When TiMn2Rh3 (space group P4/mmm) is calculated with r²SCAN, the bulk modulus B_0 is 185 GPa. We ran LAK on TaNi4Al5 (space group P4/mmm) (+1.5% biaxial strain in the (001) plane) and found that its calculated band gap E_g is 0.00 eV. We ran GGA-PBEsol on ordered Hf0.25Zr0.75Si2 (space group Cm) (Cm order) and found that its V/N is 16.2 Å^3/atom. We ran r²SCAN on Ba2Pd2Cu (space group Immm) (remark: metallic, and in good metals electrons carry most of the heat) and found that its bulk-to-shear modulus ratio is 2.73, its speed of sound (longitudinal) is 3.17 km s⁻¹, its transverse sound velocity is 1.57 km s⁻¹, its Debye velocity is 1.76 km s⁻¹, its Debye temperature θ_D is 178 K and its lower limit of lattice thermal conductivity is 0.40 W m⁻¹ K⁻¹. When Y4RhSn8 (space group Pmm2) is calculated with r²SCAN, the d_NN(Rh–Sn) is 2.54 Å, the nearest-neighbour spacing d(Sn–Sn) is 2.92 Å and the d_NN(Y–Sn) is 3.17 Å. When AuZn3 (space group P6_3/mmc) is calculated with r²SCAN, the g(E_F) is 0.20 per eV per atom. When Ba3(VO)2(PO4)4 (space group P-1) is calculated with r²SCAN, the upper limit of the phonon spectrum is 1185 cm⁻¹, the highest zone-centre LO frequency is 1185 cm⁻¹, the average phonon frequency is 457 cm⁻¹, the first-moment Debye temperature is 877 K, the width of the largest phonon bandgap is 194 cm⁻¹ and the E_ZPE is 85.0 meV/atom. We ran r2SCAN+rVV10 on the (0 0 1) facet of BaSrSiS4 (space group P2_1/m) (Ba termination above S, from the bulk band edges) and found that its surface ionisation energy is 4.23 eV. We ran r2SCAN+rVV10 shifted to the HSE06 gap on Cs3TlO3 (space group C2/m) and found that its long-wavelength limit of the optical refractive index n_∞ is 1.92, its ion-clamped dielectric constant is 3.68, its refractive index n (λ = 589 nm) is 2.00, its long-wavelength birefringence is 0.098, its birefringence Δn at 589 nm is 0.119 and its Abbe number is 14. We ran HSEsol on Hf3Ga3Al2 (space group Pmmm) and found that its softest optical mode frequency at q = 0 (negative if unstable) is 94.38 cm⁻¹. When LaYNi8Ge2 (space group Immm) is calculated with MACE-MPA-0 (machine-learned potential), the Voigt–Reuss–Hill shear modulus is 61.42 GPa, the VRH-averaged elastic modulus E is 161.0 GPa, the highest Γ-point phonon frequency of the simulation cell is 284.6 cm⁻¹, the excess enthalpy over a mechanical mixture of Cmmm LaNi4Ge and Cmmm YNi4Ge is -2.139 meV/atom, the ν_VRH is 0.311 and the isotropic aggregate V_P is 5.271 km s⁻¹. When ordered Rb0.5Na0.5ReO4 (space group C2/m) is calculated with r²SCAN, the calculated direct gap E_g^dir is 4.78 eV and the bandgap calculated with spin–orbit coupling (SOC) is 4.72 eV. When RhPS (space group P2_13) is calculated with r²SCAN (remark: signs depend on the cell's orientation), the piezoelectric constant d14 is 1.4 pC/N. When ordered SrMg2Ge1.5Si0.5 (space group P-4m2) is calculated with r²SCAN, the average volume of strontium atoms by Bader partitioning is 20.8 Å3, the average volume of magnesium atoms by Bader partitioning is 7.2 Å3, the average volume of germanium atoms by Bader partitioning is 42.5 Å3 and the average volume of silicon atoms by Bader partitioning is 34.5 Å3. We ran r2SCAN with HSE06 band edges on the N_O defect in Sr4O(SeO3)Se2 (space group Pm) (site 2c at 0.18 0.14 0.36) (remark: further charges may be stable) and found that its (0/1-) charge transition level above the VBM is 0.80 eV and its (0/1-) charge transition level below the CBM is 2.55 eV. We ran r²SCAN on a dilute S solute in SrRu2P2 (space group I4/mmm) (remark: it replaces P) and found that its enthalpy of solution at saturation is 1.49 eV and its volume change ΔV is -0.8 Å³ per solute atom.